{"compound": "Zr6RhSn", "space_group": "Pm-3", "system": "neutral Rh vacancy, 32-atom cell, from the pure elements", "method": "r2SCAN", "defect formation energy [eV]": 3.81}